Computed values

Q: What does the study of adsorption in HSE06 (starting from r²SCAN+rVV10's structures) give for the (110) surface of monoclinic InVO4 in C2/m?
A: The ΔE_ads(CO) at the HSE06 level is -0.25 eV.